Simulation summary

tetragonal Ca₂Ni₄ZnSn₃ [No. 115] by r2SCAN → colour CIELAB (L*) 79, colour CIELAB (a*) -1, colour CIELAB (b*) 8, colour CIELAB (C*) 8
CeYBiO2 [I4mm] by r2SCAN → colour CIELAB (L*) 55, colour CIELAB (a*) 7, colour CIELAB (b*) -1, colour CIELAB (C*) 7
orthorhombic V₂MoB₄ [No. 71] by r2SCAN → colour CIELAB (L*) 78, colour CIELAB (a*) 0.00, colour CIELAB (b*) 3, colour CIELAB (C*) 3
tetragonal ScFeNiP₂ [No. 119] by r2SCAN → colour CIELAB (L*) 73, colour CIELAB (a*) 1, colour CIELAB (b*) 0.00, colour CIELAB (C*) 1
tetragonal Sr₂Rh₃As₄ [No. 99] by r2SCAN → colour CIELAB (L*) 75, colour CIELAB (a*) 1, colour CIELAB (b*) 6, colour CIELAB (C*) 6
cubic Hg₃Tl [No. 221] by r2SCAN → colour CIELAB (L*) 73, colour CIELAB (a*) -2, colour CIELAB (b*) -17, colour CIELAB (C*) 17
Y8Ge3SeS4 [R-3m] by r2SCAN → colour CIELAB (L*) 64, colour CIELAB (a*) 1, colour CIELAB (b*) 2, colour CIELAB (C*) 2
tetragonal Ca₂Cu₄InGa₃ [No. 115] by r2SCAN → colour CIELAB (L*) 88, colour CIELAB (a*) -3, colour CIELAB (b*) 6, colour CIELAB (C*) 6
Y3Zr4 [P63/m] by r2SCAN → colour CIELAB (L*) 81, colour CIELAB (a*) -2, colour CIELAB (b*) 0.00, colour CIELAB (C*) 2
rhombohedral CaIrZnGe [No. 160] by r2SCAN → colour CIELAB (L*) 78, colour CIELAB (a*) 3, colour CIELAB (b*) 3, colour CIELAB (C*) 4
tetragonal Sr₂Ir₃AuSn₄ [No. 115] by r2SCAN → colour CIELAB (L*) 79, colour CIELAB (a*) -2, colour CIELAB (b*) 6, colour CIELAB (C*) 6
La4Pt2Ag5 [P2/m] by r2SCAN → colour CIELAB (L*) 75, colour CIELAB (a*) 3, colour CIELAB (b*) 8, colour CIELAB (C*) 9
cubic UPuNiPt [No. 216] by r2SCAN → colour CIELAB (L*) 81, colour CIELAB (a*) 0.00, colour CIELAB (b*) 2, colour CIELAB (C*) 2
CoPt [C2/m] by r2SCAN → colour CIELAB (L*) 85, colour CIELAB (a*) 0.00, colour CIELAB (b*) 4, colour CIELAB (C*) 4
monoclinic Sc₃Zr₂TiN₆ [No. 12] by r2SCAN → colour CIELAB (L*) 63, colour CIELAB (a*) 42, colour CIELAB (b*) 31, colour CIELAB (C*) 53
orthorhombic BaMg₅Pd₂ [No. 71] by r2SCAN → colour CIELAB (L*) 89, colour CIELAB (a*) -1, colour CIELAB (b*) 8, colour CIELAB (C*) 8
orthorhombic ScHf₂NiCu₂Al₃ [No. 38] by r2SCAN → colour CIELAB (L*) 77, colour CIELAB (a*) 1, colour CIELAB (b*) -1, colour CIELAB (C*) 2
In3Sb [P63/mmc] by r2SCAN+rVV10 → colour CIELAB (L*) 93, colour CIELAB (a*) 0.00, colour CIELAB (b*) -1, colour CIELAB (C*) 1
cubic erbium arsenide [No. 225] by r2SCAN → colour CIELAB (L*) 66, colour CIELAB (a*) 2, colour CIELAB (b*) 1, colour CIELAB (C*) 2
tetragonal La₂FeAgN [No. 123] by r2SCAN → colour CIELAB (L*) 75, colour CIELAB (a*) -4, colour CIELAB (b*) 4, colour CIELAB (C*) 5
tetragonal Hf₂ZrCo [No. 123] by r2SCAN → colour CIELAB (L*) 78, colour CIELAB (a*) 0.00, colour CIELAB (b*) 4, colour CIELAB (C*) 4
monoclinic Ag₈Zn₄In [No. 12] by r2SCAN → colour CIELAB (L*) 89, colour CIELAB (a*) 0.00, colour CIELAB (b*) 3, colour CIELAB (C*) 3
orthorhombic Ca₆PdPt₅ [No. 65] by r2SCAN → colour CIELAB (L*) 87, colour CIELAB (a*) 2, colour CIELAB (b*) 8, colour CIELAB (C*) 8
tetragonal Sr₂RhBiN [No. 123] by r2SCAN+rVV10 → colour CIELAB (L*) 74, colour CIELAB (a*) -2, colour CIELAB (b*) 2, colour CIELAB (C*) 3
orthorhombic Hf₃PN₆ [No. 36] by r2SCAN → colour CIELAB (L*) 50, colour CIELAB (a*) 1, colour CIELAB (b*) -2, colour CIELAB (C*) 2
orthorhombic HfNbMo [No. 38] by r2SCAN → colour CIELAB (L*) 83, colour CIELAB (a*) 1, colour CIELAB (b*) 3, colour CIELAB (C*) 3
cubic La₄RhIn₁₂ [No. 229] by r2SCAN → colour CIELAB (L*) 84, colour CIELAB (a*) -1, colour CIELAB (b*) 3, colour CIELAB (C*) 3
orthorhombic Y₃Sn₄ [No. 63] by r2SCAN → colour CIELAB (L*) 76, colour CIELAB (a*) 1, colour CIELAB (b*) -2, colour CIELAB (C*) 2
orthorhombic Mg₅Au [No. 65] by r2SCAN → colour CIELAB (L*) 93, colour CIELAB (a*) 0.00, colour CIELAB (b*) -2, colour CIELAB (C*) 3
orthorhombic Ba₃Ag₄Bi₄ [No. 71] by r2SCAN+rVV10 → colour CIELAB (L*) 76, colour CIELAB (a*) -2, colour CIELAB (b*) -1, colour CIELAB (C*) 2
rhombohedral SrAgIn₂ [No. 166] by r2SCAN → colour CIELAB (L*) 70, colour CIELAB (a*) 6, colour CIELAB (b*) -1, colour CIELAB (C*) 6
Li3Ac2InPb4 [P-4m2] by r2SCAN → colour CIELAB (L*) 79, colour CIELAB (a*) -2, colour CIELAB (b*) -2, colour CIELAB (C*) 3